Simulation summary

Calculations on BaLaGa3O7 (#35) with DFT-r2SCAN yield an atomic volume of 15.1 Å³ per atom. Calculations on LiVO2(IO3)2 (#14) with DFT-r2SCAN yield an energy separation ΔE to the next valence band of 0.00 eV. Calculations on triclinic Rb2Cr2O7 with r²SCAN+SOC yield a hole-band spin splitting of 0.00 meV, a valence-band spin-splitting strength α_v of 0.00 eV Å, a spin splitting of the conduction band of 0.00 meV and a spin-splitting coefficient α_CB of 0.00 eV Å. With DFT-r2SCAN, we obtain for Sr3Zn4Si4 (#71) a shear modulus G of 47.4 GPa, a modulus of elasticity in tension of 113 GPa, a Poisson's ratio σ of 0.20, a volumetric mass density of 4.48 g cm⁻³, a bulk modulus B of 60.7 GPa and a universal anisotropy of 0.24. With DFT-HSE06, we obtain for LiGaCl4 (#82) (pressurized to 2 GPa) a calculated bandgap of 6.21 eV. Calculations on interstitial S in CuNiSbS3 (#19) (growth conditions giving the lowest defect formation energy) with r²SCAN with HSE06 band edges (remark: further charges may be stable) yield a formation energy E_f of the defect with charge 0 for a Fermi level at the top of the valence band of 2.10 eV, a formation energy E_f of the defect with charge -1 for a Fermi level at the top of the valence band of 3.88 eV and a formation energy E_f of the defect with charge -2 for a Fermi level at the top of the valence band of 4.93 eV. Calculations on a Ba vacancy defect in Ba4SeS3 (#65) (4j site at (0, 0.25, 0.5)) with r²SCAN+rVV10 with HSE06 band edges (remark: further charges may be stable) yield a photoluminescence linewidth at 300 K for recombination of a conduction-band electron with the defect in charge state -1 of 0.36 eV. With DFT-r2SCAN, we obtain for V2B3 (Cmcm) a maximum phonon energy of 120 meV. With DFT-r2SCAN, we obtain for Mn2TaGa (P4/mmm) a Mn 3d partial density of states at the Fermi level per eV per Mn atom of 0.77, a Ta 5d partial density of states at the Fermi level per eV per Ta atom of 0.35, a Ga 4s partial density of states at the Fermi level per eV per Ga atom of 0.026 and a Ga 4p partial density of states at the Fermi level per eV per Ga atom of 0.27. With DFT-r2SCAN, we obtain for Gd2Mo2C3 (C2/m) (remark: metallic, and in good metals electrons carry most of the heat) a bulk/shear modulus ratio of 1.60, a longitudinal sound velocity v_L of 5.84 km/s, a shear wave velocity of 3.41 km/s, a mean sound velocity v_m of 3.78 km/s, a Debye temperature of 455 K and an amorphous limit of the lattice thermal conductivity of 1.2 W/(m K). With PET-OMat-S+D3(BJ) (machine-learned potential), we obtain for BeZnS2 (#115) an isotropic shear modulus μ (Hill approximation) of 45.86 GPa, a Hill Young's modulus E_H of 117.0 GPa, a C11 of 156.1 GPa, a C12 of 34.23 GPa, a C13 of 67.50 GPa and a C33 of 132.4 GPa. With DFT-r2SCAN, we obtain for Ca4P6O19 (P-1) a stiffness coefficient c24 of -5.3 GPa, a stiffness coefficient c25 of 0.3 GPa, a stiffness coefficient c26 of -2.6 GPa, a stiffness coefficient c34 of 1.6 GPa, a stiffness coefficient c35 of 3.6 GPa and a stiffness coefficient c36 of 7.2 GPa. Calculations on MnV3O8 (#8) (at T = 300 K) with r²SCAN+U yield a frequency at 50% cumulative lattice thermal conductivity for 100 nm grains of 83 1/cm and a frequency at 90% cumulative lattice thermal conductivity for 100 nm grains of 299 1/cm. With DFT-r2SCAN, we obtain for Sc6As2PS3 (#12) a Sc 3d partial density of states at the Fermi level per eV per Sc atom of 0.62, an As 4s partial density of states at the Fermi level per eV per As atom of 0.003, an As 4p partial density of states at the Fermi level per eV per As atom of 0.074, a P 3p partial density of states at the Fermi level per eV per P atom of 0.053 and a S 3p partial density of states at the Fermi level per eV per S atom of 0.060. Calculations on ZrNbVMn (#123) ((1,1) superlattice) with DFT (LDA) yield a calculated bandgap of 0.00 eV. Calculations on LaZrNbN3 (#11) with DFT-r2SCAN yield a K_0 of 217 GPa.